formula & symmetry & functional & m*_DOS (electrons) [m_0] & effective conduction band density of states (300 K) [per cm³] & gap to the next-higher conduction band [eV] & effective mass of a hole (m*h) [m_0] & hole DOS mass mdh [m_0] & effective density of states at the valence band edge at 300 K [per cm³] \\
\hline
BaTiF6 & Fm-3m & r2SCAN & 26 & 3.3e+21 & 0.00 & 14 & 37 & 5.7e+21 \\
C10H16B2N2O2 & C2/c, monoclinic & r2SCAN+rVV10 & 6.3 & 4e+20 & 0.12 & 7.8 & 7.8 & 5.5e+20 \\